crystal	symmetry	system	method	result
WMoS4	P-6m2	-	r2SCAN+rVV10	vibrational free energy (50 K) 54 meV/atom; vibrational free energy (100 K) 52 meV/atom; vibrational free energy (200 K) 43 meV/atom; vibrational free energy (298 K) 25 meV/atom; vibrational free energy (600 K) -70 meV/atom; vibrational free energy (1000 K) -252 meV/atom
La3InTe2	Immm	(103) surface, ending in La3InTe2 over La3InTe2	r2SCAN+rVV10	outer atoms move out from slab middle (La) -0.13 Å; outer atoms move out from slab middle (Te) 0.15 Å; outer atoms move out from slab middle (In) 0.01 Å
Mg2Ni3Rh	P6_3/mmc	-	r²SCAN	unscreened plasma energy of free electrons 3.82 eV; least unscreened plasma energy over polarisations 2.50 eV; lowest plasmon 8.60 eV; plasmonic quality −ε1/ε2 at 633 nm 0.26; sunlight absorbed by an opaque piece 35 %; daylight through a 10 nm film 21 %
meridianiite (MgSO4·11H2O)	-	-	r2SCAN+rVV10	electrons per atom (filled shells, H 1s) 0.4; band centre from the valence band top (filled shells, H 1s) -6.27 eV; electrons per atom (filled shells, S 3p) 1.2; band centre from the valence band top (filled shells, S 3p) -5.63 eV; electrons per atom (filled shells, O 2p) 5.0; band centre from the valence band top (filled shells, O 2p) -2.96 eV
EuCmZrVO6	Cm	-	HSE	calculated band gap 0.84 eV
MgPtO2	Cmmm	-	r²SCAN	magnetic moment 0.02 μB/atom
Ba3Ir4Zn4	I-43m	-	r²SCAN	absorption of a small sphere in water (400 to 700 nm) 22 μm²/μm³; absorption of a small sphere in water (700 to 1350 nm) 3.2 μm²/μm³
HgGeMoBr6	P-1	-	r2SCAN+rVV10	calculated band gap 1.44 eV
NiCo6Ag	P4/mmm	-	r²SCAN	lattice constant a 3.623 Å; lattice constant c 7.105 Å; density 9.260 g/cm³; mean distance to the nearest neighbour 2.484 Å; shortest distance from Ag to its first shell of neighbours 2.562 Å; longest distance from Ag to its first shell of neighbours 2.619 Å
ZrNb2Ga2	P4/mbm	-	r²SCAN	electrons per atom (filled shells, Ga 4p) 2.3; band centre from the Fermi level (filled shells, Ga 4p) -2.52 eV
HgH2S	C2/m	-	r2SCAN+rVV10 shifted to the HSE06 gap	calculated onset above band gap 0.92 eV; onset of direct absorption at 10 per μm 2.57 eV; direct absorption at 589 nm 0.084 per μm; efficiency of an ideal solar cell 0.5 μm thick by direct absorption 8.4 %
β-gallium sesquioxide	C2/m	O self-interstitial	DD-RSH-CAM	transition level above valence band (+3/+2) 1.36 eV; transition level below conduction band (+3/+2) 4.37 eV; transition level above valence band (+2/+1) 1.41 eV; transition level below conduction band (+2/+1) 4.32 eV; transition level above valence band (+1/0) 2.33 eV; transition level below conduction band (+1/0) 3.40 eV
SrYGa3	Cmcm	-	r²SCAN	plasma frequency 2.29 eV; rms Fermi velocity 3.16 ×10⁵ m/s; resistivity times mean free path 32.8 ×10⁻¹⁶ Ω m²; lowest plasma frequency 1.59 eV; highest plasma frequency 2.74 eV; resistivity times mean free path along best axis 24.4 ×10⁻¹⁶ Ω m²
Cu2CdGeTe2S2	C2	-	r²SCAN	formation energy -0.35 eV/atom
SrAgAs	P63/mmc	-	r²SCAN	distance to the next valence band 0.00 eV
Ca3Ag4Ga2	C2/m	-	r²SCAN	elastic constant (C11) 83.8 GPa; elastic constant (C12) 39.6 GPa; elastic constant (C13) 37.5 GPa; elastic constant (C22) 112 GPa; elastic constant (C23) 37.0 GPa; elastic constant (C33) 78.4 GPa